Simulation summary

1. NiGa2Cl8 [C2/c], evaluated at temperature T = 300 K: r²SCAN+U+rVV10 heat-carrier mean free path (median) 11 nm, median group velocity of heat-carrying phonons 1.7 km/s, median phonon scattering time for heat-carrying modes 6.1 ps
2. BaCaTe2 [P4/mmm], on the lattice of SrCaTe2: PBEsol+D3 calculated lowest direct bandgap 1.306 eV
3. ScAl7N8 [Cm], N self-interstitial (N_i): r²SCAN with HSE06 band edges number of unpaired electrons in the +2 charge state 1, number of unpaired electrons in the +1 charge state 2, number of unpaired electrons in the 0 charge state 1, number of unpaired electrons in the -1 charge state 0.00, number of unpaired electrons in the -3 charge state 0.00
4. zirconium trisulfide (ZrS3) [Cmcm], As at the S position (As_S), 8g (0.2, 0.91, 0.25): r²SCAN+rVV10 with HSE06 band edges trap level Et − Ev (0/−1) 1.21 eV, trap depth Ec − Et (0/−1) 0.61 eV
5. SrTiNbIr2 [I-4m2]: DFT (r2SCAN) elastic stiffness constant C11 198 GPa, elastic stiffness constant C12 123 GPa, elastic stiffness constant C13 102 GPa, elastic stiffness constant C33 189 GPa, elastic stiffness constant C44 43.0 GPa, elastic stiffness constant C66 67.6 GPa
6. MgCdI4 [R-3m]: r²SCAN shifted to the HSE06 gap with spin–orbit coupling threshold energy for direct absorption of 1 per micrometer 3.86 eV, calculated absorption threshold measured from the band-gap energy 0.84 eV, threshold energy for direct absorption of 10 per micrometer 4.24 eV, direct-transition absorption coefficient α(589 nm) 0.00 per μm, theoretical maximum power conversion efficiency of a 0.5 μm thick solar cell from direct absorption 0.3 %
7. Ca2MgFe(CO3)4 [P-1]: r²SCAN+U upper limit of the phonon spectrum 1569 cm⁻¹, highest zone-center longitudinal optical phonon frequency 1569 cm⁻¹, mean phonon frequency 559 cm⁻¹, TD derived from the average phonon frequency 1072 K, max. phononic bandgap width 272 cm⁻¹, zero-point vibrational energy (ZPVE) 103.9 meV atom⁻¹
8. Li2TlAg3Br6 [C2/m]: r²SCAN+rVV10 E above hull 55 meV atom⁻¹, atomisation energy per atom 2.90 eV/atom, calculated density 5.54 g cm⁻³, ΔEf with SOC -0.886 eV/atom
9. SiGe2N4 [P21/m]: hybrid DFT (HSE06) calculated electronic band gap 4.52 eV
10. Sc5CO5 [C2/m], neutral O vacancy (site 1 of 3), 33-atom cell: r²SCAN+D3(BJ) density of states within about 0.4 eV of the Fermi energy 0.240 states/eV per atom
11. PdIn [Pm-3m]: DFT (r2SCAN) resistivity ρ at 300 K 10.0 μΩ cm
12. MgAuSb [F-43m]: r²SCAN+rVV10 E_form -0.46 eV/atom
13. LiC2Se2 [C2/m]: hybrid DFT (HSE06) calculated density 2.892 g cm⁻³, nearest-neighbor distance averaged over all atoms 1.825 Å, a-axis lattice constant 7.700 Å, b 11.46 Å, lattice parameter c 5.027 Å, avg. 1NN shell distance (Se site) 1.799 Å
14. Fr2LiPS4 [Fddd]: r²SCAN+rVV10 density of states effective mass for electrons 0.93 mₑ, effective density of states for electrons at T = 300 K 2.2e+19 cm^-3, energy difference between the first and second conduction bands 0.09 eV, mh* 3.2 mₑ, density-of-states mass md* for holes 3.8 mₑ, VB effective density of states at 300 K 1.9e+20 cm^-3
15. C12H12O4 [C2/m]: r²SCAN with spin–orbit coupling SOC-induced valence-band spin splitting 0.00 meV, spin-splitting coefficient αVB 0.00 eV Å, spin splitting ΔCB 0.00 meV, conduction-band spin-splitting constant α 0.00 eV Å
16. BaCa2MgSi2O8 [P-3]: DFT (r2SCAN) u_rms,∥c(Si, 298 K) 0.058 Å, Si RMS displacement ⊥ c at 298 K 0.066 Å, u_rms,∥c(O, 298 K) 0.084 Å, O RMS displacement ⊥ c at 298 K 0.095 Å
17. WNi7 [P-6m2], -3% uniaxial strain along [1-100]: PET-OMat-S (machine-learned potential) mean atomic volume 11.2 Å³ per atom
18. Tl4Nb2S11 [P-1]: r²SCAN+rVV10 bulk modulus B0 23 GPa
19. calcium borohydride borate (Ca3(BH4)3(BO3)) [Cmc21], holes: HSE06 with spin–orbit coupling Seebeck coefficient (1e+18 cm⁻³ doping, 600 K) 715 μV/K, Seebeck coefficient (1e+19 cm⁻³ doping, 600 K) 516 μV/K, Seebeck coefficient (1e+20 cm⁻³ doping, 600 K) 319 μV/K, Seebeck coefficient (1e+21 cm⁻³ doping, 600 K) 128 μV/K
20. Sc2B3C [Pmm2]: DFT (r2SCAN) elastic stiffness constant C11 555 GPa, elastic stiffness constant C12 90.5 GPa, elastic stiffness constant C13 40.6 GPa, elastic stiffness constant C22 392 GPa, elastic stiffness constant C23 85.0 GPa, elastic stiffness constant C33 571 GPa
21. Tl2MgNpS4 [P2/m]: r²SCAN+rVV10 abs(m_spin) on Np (SOC) 2.77 μ_B
22. C8H8Br2N2OSTe [P-1]: r²SCAN+rVV10 E(VB) − E(VB−1) 0.25 eV
23. P63/mmc ZrNi3 (10-10)/P-4m2 InGaP2 (100) [zincblende (110)]: r²SCAN+rVV10 with HSE06 band edges (remark: this method failed a lab check: a barrier's change between two metals on one substrate) n-type barrier height 0.70 eV, p-type barrier height 1.08 eV
24. CaAgBiF6 [P42nm]: DFT (r2SCAN) (remark: has imaginary modes) clamped-ion dielectric permittivity ε(∞) 2.53, refractive index n 1.59, birefringence 0.053, reflectivity below the band gap 0.052, αel 12.5 Å³ per formula unit, ωLO,max 478 cm⁻¹
25. LaLiBi2 [P4/nmm], on the lattice of LaPdBi2: hybrid DFT (HSE06) wavenumber of the lowest-lying optical phonon at the Brillouin zone centre (negative if imaginary) 47.58 cm⁻¹
26. Rb3AcBi2S6 [C2/m]: r²SCAN with spin–orbit coupling SOC-induced valence-band spin splitting 0.00 meV, spin-splitting coefficient αVB 0.00 eV Å, spin splitting ΔCB 0.00 meV, conduction-band spin-splitting constant α 0.00 eV Å
27. Cs2LiCrBr6 [P-3m1]: SevenNet-0 (machine-learned potential) mean atomic volume 33.6 Å³ per atom
28. Al4SnO8 [C2/m]: DFT (r2SCAN) calculated density 4.30 g cm⁻³, energy above the convex hull of competing phases 38 meV atom⁻¹, atomisation energy per atom 6.03 eV/atom
29. SrLaZnRuO6 [Pc]: DFT (r2SCAN) average on-site force constant of Sr 118 N/m, average on-site force constant of La 158 N/m, average on-site force constant of Zn 134 N/m, average on-site force constant of Ru 551 N/m, average on-site force constant of O 168 N/m
30. ZnAl2SnN4 [I-4]: hybrid DFT (HSE06) calculated lowest direct bandgap 3.038 eV
31. SrCaSn2O6 [P4/mmm], on the lattice of BaCaSn2O6: hybrid DFT (HSE06) calculated lowest direct bandgap 3.103 eV
32. Na2AgCuF8 [P-1]: DFT (r2SCAN) principal component of the electric field gradient at the sodium site 0.38 ×10²¹ V/m², electric field gradient asymmetry η at the sodium nucleus 0.21, absolute value of the nuclear quadrupole coupling constant of sodium 0.946 MHz, highest Na NQR frequency 0.476 MHz, principal component of the electric field gradient at the silver site -21.5 ×10²¹ V/m², electric field gradient asymmetry η at the silver nucleus 0.02